{"compound": "Nb2VFe3Ir3Ni3", "space_group": "P-1, No. 2", "method": "SevenNet-l3i5 (machine-learned potential)", "cell volume V (Z = 1) [Å³]": 158.7}
{"compound": "H3PO4", "space_group": "P21/c", "method": "DFT (PBE)", "unit cell volume [Å³]": 367.7, "number of formula units Z": 4}
{"compound": "Ba8CuAu2", "space_group": "C2/m, No. 12", "method": "r2SCAN meta-GGA", "cell volume [Å³]": 1147, "number of formula units Z": 2, "volume per atom [Å³]": 52.12}
{"compound": "monocalcium silicate", "space_group": "Imma, No. 74", "method": "r2SCAN meta-GGA", "unit cell volume [Å³]": 182.2, "number of formula units Z": 4}